DFT results

CHf$_{2}$Se (space group R3m); PET-OMAD-S (machine-learned potential); conventional cell volume (hexagonal axes, Z = 3): 185.7 Å³; volume per atom: 15.48 Å³
Zn2Ga3F13 (space group R-3m); DFT (PBE); conventional cell volume (hexagonal axes, Z = 3): 1283 Å³
Ca$_{3}$O$_{14}$Sc$_{3}$Si$_{2}$Ta (space group P321); r2SCAN meta-GGA; cell volume V: 301.0 Å³; number of atoms in the cell: 23
TiVPd4 (space group C2/m); SevenNet-0 (machine-learned potential); unit-cell volume (12 atoms): 181.3 Å³; volume per atom: 15.11 Å³
Cd$_{2}$SSe (space group P3m1); r2SCAN meta-GGA; unit cell volume: 108.2 Å³; number of formula units Z: 1
Zr2CuZn (space group P4/mmm); HSE12s; unit-cell volume (4 atoms): 72.39 Å³
2H-Si$_{0.5}$Ge$_{0.5}$; DFT (PBE); cell volume V: 87.66 Å³; number of atoms in the cell: 4
N$_{8}$Si$_{3}$Zr$_{3}$ (space group R3); DFT-LDA; unit-cell volume (hexagonal axes): 480.8 Å³; number of atoms in the cell: 42; volume per atom: 11.45 Å³
CuIrRuW (space group Pmmm); r2SCAN meta-GGA; volume of the unit cell (4 atoms): 55.24 Å³; volume per atom: 13.81 Å³
NaLi3Sr2S4 (space group Cm); r2SCAN meta-GGA; conventional cell volume: 432.5 Å³; number of atoms in the cell: 20; volume per atom: 21.63 Å³
In2Al2PSb3 (space group P4mm); PET-OMAD-S (machine-learned potential); unit-cell volume: 194.7 Å³; number of formula units Z: 1
CaCuSF (space group P4/nmm); r2SCAN meta-GGA; volume of the unit cell: 120.0 Å³; number of atoms in the cell: 8
Bi2Sb2S2TeSe3 (space group Cm); SevenNet-0+D3(BJ) (machine-learned potential); unit cell volume (20 atoms): 546.3 Å³
AgAlHfPd (space group F$\bar{4}$3m); rMS-RPBEl; cell volume V (16 atoms): 270.1 Å³
cubic diamond (C); DFT (PBEsol); cell volume: 44.88 Å³; number of atoms in the cell: 8
Bi$_{2}$La$_{2}$O$_{7}$ (space group P2$_{1}$); r2SCAN meta-GGA; volume of the unit cell: 690.4 Å³; number of atoms in the cell: 44
SnGe2Se2Te (space group Cmc21); DFT (PBEsol); unit cell volume (24 atoms): 633.5 Å³
ordered Ba$_{0.25}$Sr$_{0.75}$TiO$_{3}$ (space group P4/mmm); r2SCAN meta-GGA; volume of the unit cell (20 atoms): 242.6 Å³
BrOSc (space group Pmmn); rev-vdW-DF2; unit cell volume (6 atoms): 122.0 Å³
F$_{5}$Fr$_{2}$Rh (space group P4/mmm); DFT (PBEsol); volume of the unit cell (Z = 1): 180.5 Å³
Au3Cu2Sn (space group R32); optB86b-vdW; conventional cell volume (hexagonal axes): 329.1 Å³; number of atoms in the cell: 18
In2NSb (space group R3m); HSE06 hybrid DFT; volume of the unit cell (hexagonal axes, Z = 6): 536.4 Å³
trigonal LiCo(CO₃)₂ (space group P3̄1c, trigonal); r2SCAN meta-GGA; cell volume (20 atoms): 173.8 Å³
AgPt$_{2}$Zn (space group Pmmm); DFT-LDA; cell volume V: 58.43 Å³; number of formula units Z: 1
Tl2NaRhF6 (space group Fm-3m); PET-OMat-S (machine-learned potential); cell volume (Z = 4): 648.0 Å³
C$_{5}$Si$_{4}$Sn (space group I$\bar{4}$m2); GFN1-xTB (tight binding); volume of the conventional unit cell: 233.2 Å³; number of formula units Z: 2; volume per atom: 11.66 Å³
Na6MnSi3P (space group P63mc); DFT (PBE); unit cell volume (Z = 2): 537.2 Å³; volume per atom: 24.42 Å³
InPS$_{4}$ (space group I$\bar{4}$); DFT (PBEsol); conventional cell volume: 278.9 Å³; number of formula units Z: 2
Ag$_{3}$RbSe$_{4}$Zr (space group P$\bar{4}$3m); r2SCAN+rVV10; volume of the conventional unit cell (9 atoms): 277.3 Å³
Si$_{3}$Sr$_{4}$Zn (space group Pmm2); r2SCAN meta-GGA; volume of the conventional unit cell (8 atoms): 230.4 Å³; volume per atom: 28.80 Å³
wurtzite BeSe; r2SCAN meta-GGA; volume of the unit cell: 68.88 Å³; number of atoms in the cell: 4
CaCdGa$_{3}$ (space group F222); PBEsol+D3(BJ); unit cell volume (20 atoms): 391.1 Å³; volume per atom: 19.55 Å³